DFT results

According to DFT (r2SCAN), Ag₂AcBS₄ [I222, orthorhombic] has a unit cell volume (16 atoms) of 322.6 Å³.
At the DFT (PBEsol) level, CV2 [P-3m1] shows a unit cell volume (Z = 1) of 31.71 Å³ and a volume per atom of 10.57 Å³.
At the r2SCAN+U level, FeZnMg₁₄O₁₆ [Pmmm, orthorhombic] shows a unit cell volume (Z = 1) of 300.5 Å³.
At the DFT (r2SCAN) level, KRb₄I₅ [Immm, orthorhombic] shows a unit cell volume (20 atoms) of 990.2 Å³.
At the DFT (PBEsol) level, CuSr₂O₃ [Immm, orthorhombic] shows a unit cell volume of 170.2 Å³, a number of atoms in the cell of 12 and a volume per atom of 14.18 Å³.
According to hybrid DFT (HSE06), Al₅Ni₂Hf [I4/mmm, tetragonal] has a unit cell volume (Z = 2) of 228.9 Å³.
According to DFT (PBEsol), Pd2GeSi [Pmc21] has a unit cell volume of 122.9 Å³ and a number of formula units Z of 2.
According to DFT (r2SCAN), ZnTa₈Zr₇C₁₆ [P-1, triclinic] has a unit cell volume of 381.1 Å³ and a number of formula units Z of 1.
According to DFT (PBEsol), IrSi [P2₁3, cubic] has a unit cell volume (Z = 4) of 105.8 Å³.
At the PET-OMat-S (machine-learned potential) level, 2H-CuGaO2 [P63/mmc] shows a unit cell volume (Z = 2) of 91.07 Å³.
According to DFT (r2SCAN), RuMgLi₂O₄ [P2/m, monoclinic] has a unit cell volume (Z = 1) of 73.76 Å³.
According to rVV10, C₉H₁₄F₆N₂O₄ [P2₁, monoclinic] has a unit cell volume (Z = 2) of 648.2 Å³.